Calculations on Hf3ZrNb2Al2 [Pm] with r2SCAN, at 300 K with vibrations yield a r2SCAN volume at 300 K including vibrational effects of 19.57 A^3/atom.
With r2SCAN, at 300 K with vibrations, we obtain for Cu2NiSnO4 [P2/m] a r2SCAN volume at 300 K including vibrational effects of 12.22 A^3/atom.
Calculations on MgZn3Se4 [I-42m] with r2SCAN, at 300 K with vibrations yield a r2SCAN volume at 300 K including vibrational effects of 23.79 A^3/atom.
Calculations on SrAu2F8 [I422] with r2SCAN, at 300 K with vibrations yield a r2SCAN volume at 300 K including vibrational effects of 16.90 A^3/atom.
Calculations on MAX-phase Ti2GaC with r2SCAN, at 300 K with vibrations yield a r2SCAN volume at 300 K including vibrational effects of 13.74 A^3/atom.
Calculations on Cr4GeSe8 [F-43m] with r2SCAN, at 300 K with vibrations yield a r2SCAN volume at 300 K including vibrational effects of 22.44 A^3/atom.